Computed values

[PET-OMat-S (machine-learned potential)] HfNiCuIn [F-43m]: unit cell volume (16 atoms) = 252.9 Å³
[PBEsol] Ca2La4Pd3Pt3 [I4/mmm]: volume of the conventional unit cell = 545.2 Å³, number of atoms in the cell = 24